r²SCAN run on LaMgGa2Al2 (space group P-3m1) finished: reflectance (450 nm) = 58 %, reflectance (550 nm) = 62 %, reflectance (633 nm) = 64 %, reflectance (650 nm) = 64 %
r²SCAN run on Ca2CuGa3 (space group Pmm2) finished: reflectance (450 nm) = 42 %, reflectance (550 nm) = 63 %, reflectance (633 nm) = 71 %, reflectance (650 nm) = 70 %
r²SCAN run on Ca2Zn16Al (space group R3m) finished: reflectance (450 nm) = 72 %, reflectance (550 nm) = 70 %, reflectance (633 nm) = 66 %, reflectance (650 nm) = 66 %
r²SCAN run on HfPtCu (space group I4mm) finished: reflectance (450 nm) = 42 %, reflectance (550 nm) = 42 %, reflectance (633 nm) = 41 %, reflectance (650 nm) = 41 %
r²SCAN run on MoNi2Pt6 (space group C2/m) finished: reflectance (450 nm) = 68 %, reflectance (550 nm) = 72 %, reflectance (633 nm) = 74 %, reflectance (650 nm) = 74 %
r²SCAN run on Sc8GeAs3Te4 (space group R-3m) finished: reflectance (450 nm) = 35 %, reflectance (550 nm) = 35 %, reflectance (633 nm) = 37 %, reflectance (650 nm) = 38 %
r²SCAN run on IrAuZn2 (space group P4/mmm) finished: reflectance (450 nm) = 49 %, reflectance (550 nm) = 52 %, reflectance (633 nm) = 50 %, reflectance (650 nm) = 50 %
r²SCAN run on SrCa2Al6 (space group P6/mmm) finished: reflectance (450 nm) = 48 %, reflectance (550 nm) = 57 %, reflectance (633 nm) = 63 %, reflectance (650 nm) = 64 %
r²SCAN run on Au7Al (space group Fm-3m) finished: reflectance (450 nm) = 51 %, reflectance (550 nm) = 57 %, reflectance (633 nm) = 74 %, reflectance (650 nm) = 76 %
r²SCAN run on Sr2IrPtSn4 (space group Amm2) finished: reflectance (450 nm) = 43 %, reflectance (550 nm) = 45 %, reflectance (633 nm) = 44 %, reflectance (650 nm) = 44 %
r²SCAN run on ScCrAs2 (space group R-3m) finished: reflectance (450 nm) = 43 %, reflectance (550 nm) = 45 %, reflectance (633 nm) = 45 %, reflectance (650 nm) = 45 %
r²SCAN run on Ba2Pt4Sb3As (space group P-4m2) finished: reflectance (450 nm) = 35 %, reflectance (550 nm) = 47 %, reflectance (633 nm) = 53 %, reflectance (650 nm) = 54 %
r2SCAN+rVV10 run on LaIn3Te4 (space group R-3m) finished: reflectance (450 nm) = 50 %, reflectance (550 nm) = 42 %, reflectance (633 nm) = 38 %, reflectance (650 nm) = 36 %
r²SCAN run on MnAl3 (space group P42/mnm) finished: reflectance (450 nm) = 49 %, reflectance (550 nm) = 50 %, reflectance (633 nm) = 49 %, reflectance (650 nm) = 49 %
r²SCAN run on BaIrSn5 (space group P4/mmm) finished: reflectance (450 nm) = 58 %, reflectance (550 nm) = 58 %, reflectance (633 nm) = 57 %, reflectance (650 nm) = 57 %
r²SCAN run on ZnSiAs2 (zinc silicon arsenide) (space group R3m) finished: reflectance (450 nm) = 36 %, reflectance (550 nm) = 33 %, reflectance (633 nm) = 31 %, reflectance (650 nm) = 31 %